Task: estimate the Boltzmann equation in the hybrid HSE06 result for B₆O [R3̄m] (temperature: 300, grain: 20).
Answer: average κ_L at 300 K (HSE06, BTE) 264.65 W m⁻¹ K⁻¹, phonon thermal conductivity κ_ph in the direction where it is lowest, from the Boltzmann equation with HSE06 at 300 K 213.03 W m⁻¹ K⁻¹, κ_L,max/κ_L,min at 300 K (HSE06, BTE) 1.36, mean relative phonon linewidth at 300 K (BTE, HSE06) 0.11 %, proportion of lattice thermal conductivity due to interband phonon tunnelling at 300 K (Boltzmann transport, HSE06) 0.20 % and κ_l,avg (HSE06, T = 300 K, grain size 20 nm) 19.4 W m⁻¹ K⁻¹

Q: What does Boltzmann equation in the hybrid HSE06+D3 give for GaSi2Se [P-3m1] (temperature: 300)?
A: The average κ_L at 300 K (HSE06, BTE) is 21.07 W m⁻¹ K⁻¹, the phonon thermal conductivity κ_ph in the direction where it is lowest, from the Boltzmann equation with HSE06 at 300 K is 1.49 W m⁻¹ K⁻¹, the κ_L,max/κ_L,min at 300 K (HSE06, BTE) is 20.72, the mean relative phonon linewidth at 300 K (BTE, HSE06) is 0.52 % and the proportion of lattice thermal conductivity due to interband phonon tunnelling at 300 K (Boltzmann transport, HSE06) is 0.58 %.

Q: What does Boltzmann equation in the hybrid HSE06 give for InMgAgSe₃ [C222] (temperature: 300)?
A: The average κ_L at 300 K (HSE06, BTE) is 1.58 W m⁻¹ K⁻¹, the κ_L along the lowest-κ_L direction (HSE06, 300 K) is 1.32 W m⁻¹ K⁻¹, the ratio of the largest to the smallest principal lattice thermal conductivity at 300 K calculated with the HSE06 hybrid functional is 1.3, the mean relative phonon linewidth at 300 K (HSE06) is 3.1 % and the proportion of lattice thermal conductivity due to interband phonon tunnelling at 300 K (Boltzmann transport, HSE06) is 7.55 %.

Task: estimate the Boltzmann equation in the hybrid HSE06 result for behierite (TaBO₄) (temperature: 300).
Answer: average κ_L at 300 K (HSE06, BTE) 48.47 W m⁻¹ K⁻¹, κ_L along the lowest-κ_L direction (HSE06, 300 K) 44.8 W m⁻¹ K⁻¹, κ_L,max/κ_L,min at 300 K (HSE06, BTE) 1.25, mean relative phonon linewidth at 300 K (BTE, HSE06) 0.62 % and proportion of lattice thermal conductivity due to interband phonon tunnelling at 300 K (Boltzmann transport, HSE06) 0.94 %

Q: What does Boltzmann equation in the hybrid HSE06 give for CrZrO4 [C2/c] (temperature: 300) (remark: without scattering by spins)?
A: The average κ_L at 300 K (HSE06, BTE) is 6.71 W m⁻¹ K⁻¹, the phonon thermal conductivity κ_ph in the direction where it is lowest, from the Boltzmann equation with HSE06 at 300 K is 5.15 W m⁻¹ K⁻¹ and the κ_L,max/κ_L,min at 300 K (HSE06, BTE) is 1.60.

Q: What does Boltzmann equation in the hybrid HSE06+D3 give for CsTiNbO5 [Pnma] (temperature: 300)?
A: The average κ_L at 300 K (HSE06, BTE) is 2.88 W m⁻¹ K⁻¹, the phonon thermal conductivity κ_ph in the direction where it is lowest, from the Boltzmann equation with HSE06 at 300 K is 1.14 W m⁻¹ K⁻¹, the κ_L,max/κ_L,min at 300 K (HSE06, BTE) is 4.74, the mean relative phonon linewidth at 300 K (BTE, HSE06) is 2.64 % and the proportion of lattice thermal conductivity due to interband phonon tunnelling at 300 K (Boltzmann transport, HSE06) is 12.89 %.

Task: estimate the Boltzmann equation in the hybrid HSE06 result for SrCa3O4 [C2/m] (temperature: 300).
Answer: average κ_L at 300 K (HSE06, BTE) 7.50 W m⁻¹ K⁻¹, κ_L along the lowest-κ_L direction (HSE06, 300 K) 6.14 W m⁻¹ K⁻¹, κ_L,max/κ_L,min at 300 K (HSE06, BTE) 1.51, mean relative phonon linewidth at 300 K (BTE, HSE06) 2.10 % and proportion of lattice thermal conductivity due to interband phonon tunnelling at 300 K (Boltzmann transport, HSE06) 5.00 %